First-principles data

Calculations on Ba$_4$MgSi$_2$N$_6$ in Fddd with derived from HSE06, and from the study of doping limits (r²SCAN, against HSE06's band edges) yield a span between the two doping limits of 2.17 eV.